First-principles data

When Cr2(SO4)3 (R-3) is calculated with r2SCANh, the volume of the conventional unit cell (hexagonal axes, 102 atoms) is 1261 Å³.
When NaY(SeO3)2 (Pna21) is calculated with r2SCAN+rVV10, the volume of the conventional unit cell (Z = 4) is 570.0 Å³.
We ran PET-MAD-S 1.6 (machine-learned potential) on Ca2GeS4 (P21/m) and found that its volume of the conventional unit cell is 322.8 Å³ and its number of formula units Z is 2.
We ran DFT-HSE06 on Ba2PtO3 (Immm) and found that its volume of the conventional unit cell is 209.9 Å³, its number of atoms in the cell is 12 and its volume per atom is 17.49 Å³.
When pyrochlore Bi2Zr2O7 is calculated with HSEsol, the volume of the conventional unit cell (Z = 8) is 1197 Å³.
We ran r2SCAN+U+rVV10 on Cu4PtO5 (P42/m) and found that its volume of the conventional unit cell is 222.6 Å³ and its number of formula units Z is 2.
We ran DFT-r2SCAN on Zr5MnFe4 (P4/mmm) and found that its volume of the conventional unit cell is 167.8 Å³, its number of atoms in the cell is 10 and its volume per atom is 16.78 Å³.
When PtAlSi (F-43m) is calculated with DFT-PBEsol, the volume of the conventional unit cell (Z = 4) is 194.4 Å³.
We ran r2SCAN+rVV10 on BaPd2SnSe4 (I-42m) and found that its volume of the conventional unit cell is 408.0 Å³ and its number of formula units Z is 2.
We ran DFT-r2SCAN on ZnTi(BO3)2 (R-3) and found that its volume of the conventional unit cell (hexagonal axes, Z = 3) is 273.3 Å³.
We ran r2SCAN+D3(BJ) on Sc2S3 (P-3m1) and found that its volume of the conventional unit cell is 106.8 Å³, its number of atoms in the cell is 5 and its volume per atom is 21.36 Å³.
When Ta3TiC4 (I4/mmm) is calculated with PET-OMAD-S (machine-learned potential), the volume of the conventional unit cell is 171.0 Å³ and the number of formula units Z is 2.